rhombohedral ScNbN2 in R-3m, No. 166 by r²SCAN -> mass per unit volume 6.32 g cm⁻³, energy above the convex hull of competing phases 139 meV per atom, cohesive energy Ec 6.74 eV atom⁻¹, DOS at the Fermi level 0.36 per eV per atom
cubic perovskite PbSnO3 in Pm-3m, No. 221, +2% uniaxial strain along [001] by PBE (remark: doubtful) -> hole effective mass (harmonic mean over directions) 1.502 m0